Q: What does r²SCAN+U give for orthorhombic Mg14MnVO16 (Pmmm)?
A: The largest spin moment within a sphere is 4.14 μB.

Task: estimate the r²SCAN+U result for monoclinic ZnMnP2O7 (P21/c).
Answer: largest spin moment within a sphere 4.24 μB, mean spin splitting in the top 1 eV of filled states 0.005 eV, mean spin splitting in the bottom 1 eV of empty states 0.006 eV and best other order less best altermagnet -0.1 meV per magnetic atom

Task: estimate the r²SCAN+U result for orthorhombic LaPu2F11 (Ibam).
Answer: largest spin moment within a sphere 3.52 μB and best other order less best altermagnet -1.7 meV per magnetic atom

Q: What does r²SCAN+rVV10 give for monoclinic Bi4MnS7 (C2/m)?
A: The largest spin moment within a sphere is 4.27 μB.

Q: What does r²SCAN+U+rVV10 give for monoclinic FeC2O4·2H2O (C2/c)?
A: The largest spin moment within a sphere is 3.49 μB.

Task: estimate the r2SCAN result for Zr3Ti2Al3 (P63/mcm).
Answer: largest spin moment within a sphere 0.59 μB

Task: estimate the r2SCAN result for tetragonal BaFe2AsP (I4mm).
Answer: largest spin moment within a sphere 2.75 μB and best other order less best altermagnet -198 meV per magnetic atom

Task: estimate the r²SCAN+U result for tetragonal K2PuO4 (I4/mmm).
Answer: largest spin moment within a sphere 1.86 μB

Task: estimate the r2SCAN result for Sc2Cr2C3 (C2/m).
Answer: largest spin moment within a sphere 0.83 μB

Task: estimate the r²SCAN+U result for monoclinic Na2HgNiF6 (P21/c).
Answer: largest spin moment within a sphere 1.74 μB and best other order less best altermagnet -0.5 meV per magnetic atom

Task: estimate the r2SCAN result for Ta2FeIr9 (P4/mmm).
Answer: largest spin moment within a sphere 3.38 μB

Q: What does r2SCAN give for Sc2Co2Ga3 (C2/m)?
A: The largest spin moment within a sphere is 0.50 μB.

Task: estimate the r2SCAN result for orthorhombic V2Co3Ga3 (Immm).
Answer: largest spin moment within a sphere 0.89 μB

Task: estimate the r2SCAN result for tetragonal CoPt5Sb (P4/mmm).
Answer: largest spin moment within a sphere 2.39 μB

Task: estimate the r²SCAN+U result for rhombohedral Na2Mn3Cl8 (R-3m).
Answer: largest spin moment within a sphere 4.51 μB

Q: What does r2SCAN give for Hf3FeC (Cmcm)?
A: The largest spin moment within a sphere is 2.37 μB.